Computed values

## monoclinic VRh2Ir8 (space group C2/m)
r²SCAN results
volume of the conventional unit cell (22 atoms): 307.6 Å³
volume per atom: 13.98 Å³

## Hg2SeTe (space group P-4m2)
PBEsol results
cell volume: 127.0 Å³
number of formula units Z: 1
volume per atom: 31.76 Å³

## orthorhombic CaMnTiN3 (space group Cmcm)
r²SCAN results
conventional cell volume (24 atoms): 287.3 Å³
volume per atom: 11.97 Å³

## tetragonal K2SeBr2F4 (space group I4/mmm)
r²SCAN results
unit cell volume: 390.8 Å³
number of formula units Z: 2
volume per atom: 21.71 Å³

## tetragonal MgSc2Sn2 (space group P4/mbm)
PET-MAD-S 1.6 (machine-learned potential) results
conventional cell volume: 233.7 Å³
number of atoms in the cell: 10

## MgPb3Se4 (space group P-43m)
PBEsol results
cell volume V: 283.7 Å³
number of atoms in the cell: 8

## ScHBrI (space group R3m)
rev-vdW-DF2 results
conventional cell volume (hexagonal axes, Z = 3): 256.2 Å³

## tetragonal Tl2SCl4IBr (space group I4mm)
AM05 results
unit cell volume: 538.7 Å³
number of formula units Z: 2